We ran SevenNet-0 (machine-learned potential) on CaIn2AsP (P63mc) and found that its volume of the unit cell (Z = 2) is 265.4 Å³.

We ran HSE on Ca7La16BeSn8O48 (P1) and found that its volume of the unit cell (80 atoms) is 1142 Å³.